First-principles data

## Ti4Ag3 in I4/mmm
r²SCAN results
mean Bader basin volume V_Bader of Ti: 14.0 Å³
mean Bader basin volume V_Bader of Ag: 20.3 Å³

## CdCON2H4Cl2 in P-1, holes
r2SCAN + spin-orbit coupling results
remark: The holes are so heavy that they may hop rather than move in bands, which the calculation assumes
absolute Seebeck coefficient S(T = 600 K) at doping level N = 1e+18 cm⁻³: 812 μV K⁻¹
absolute Seebeck coefficient S(T = 600 K) at doping level N = 1e+19 cm⁻³: 614 μV K⁻¹
absolute Seebeck coefficient S(T = 600 K) at doping level N = 1e+20 cm⁻³: 415 μV K⁻¹
absolute Seebeck coefficient S(T = 600 K) at doping level N = 1e+21 cm⁻³: 214 μV K⁻¹